r2SCAN+rVV10 predicts that Zn2(Se2)2·11H2O (No. 4) has a total magnetic moment per atom of 0.0 μB/atom.